CuPt-ordered AlGaAs<sub>2</sub> [R3m]
functional: GFN1-xTB (tight binding)
cell volume (hexagonal axes, 12 atoms): 273.9 Å³
volume per atom: 22.82 Å³